DFT results

When Ni<sub>3</sub>Au<sub>3</sub>Sn<sub>2</sub> [R-3m, No. 166] is calculated with MACE-MPA-0 (machine-learned potential), the unit cell volume (hexagonal axes, 24 atoms) is 404.3 Å³.

When Cs<sub>2</sub>MgU<sub>3</sub>O<sub>12</sub> [R-3m, No. 166] is calculated with r2SCAN meta-GGA, the unit cell volume (hexagonal axes, 54 atoms) is 974.2 Å³.

We ran PET-MAD-S 1.6 (machine-learned potential) on YLu<sub>5</sub>Ru<sub>4</sub>In<sub>2</sub> [I4/mmm, No. 139] and found that its unit cell volume is 489.4 Å³ and its number of formula units Z is 2.

We ran PBE+U on Sr<sub>2</sub>WVO<sub>6</sub> [Fm-3m, No. 225] and found that its unit cell volume is 526.4 Å³ and its number of atoms in the cell is 40.

When Cu<sub>2</sub>B<sub>2</sub>S<sub>3</sub>Se [P1, No. 1] is calculated with GGA-PBEsol, the unit cell volume is 231.1 Å³ and the number of formula units Z is 2.

We ran GFN1-xTB (tight binding) on CoNiSi2 [P4/mmm] and found that its volume of the unit cell (Z = 1) is 46.72 Å³ and its volume per atom is 11.68 Å³.

We ran GGA-PBE on W<sub>4</sub>GaS<sub>8</sub> [F-43m, No. 216] and found that its unit-cell volume is 944.1 Å³ and its number of formula units Z is 4.

When VNi<sub>3</sub> [P6<sub>3</sub>/mmc, No. 194] is calculated with r2SCAN meta-GGA, the volume of the conventional unit cell (8 atoms) is 87.14 Å³ and the volume per atom is 10.89 Å³.

We ran r2SCAN+D3(BJ)-ATM+SOC on CsYSeTe [R3m] and found that its unit-cell volume (hexagonal axes, 12 atoms) is 425.5 Å³.

When CaZn<sub>3</sub>O<sub>4</sub> [I-42m, No. 121] is calculated with GGA-PBEsol, the cell volume (Z = 2) is 207.4 Å³ and the volume per atom is 12.96 Å³.

When BaAg<sub>2</sub>HfS<sub>4</sub> [I222, No. 23] is calculated with r2SCAN+rVV10, the cell volume is 394.2 Å³ and the number of atoms in the cell is 16.

We ran PET-OMAD-S (machine-learned potential) on HfNb<sub>7</sub>N<sub>8</sub> [Cmmm, No. 65] and found that its cell volume (Z = 2) is 339.7 Å³.

When Mo<sub>2</sub>IrCu [Fmmm, No. 69] is calculated with r2SCAN meta-GGA, the volume of the conventional unit cell is 226.9 Å³ and the number of formula units Z is 4.

When K2Co2(SO4)3 [P21] is calculated with r2SCAN+U, the cell volume V (Z = 4) is 983.4 Å³.

We ran SCAN+rVV10 on BaGdO6I [P312] and found that its cell volume (Z = 1) is 151.2 Å³.

We ran PET-OMat-S (machine-learned potential) on AgPtAs [F-43m, No. 216] and found that its volume of the conventional unit cell is 236.6 Å³, its number of formula units Z is 4 and its volume per atom is 19.71 Å³.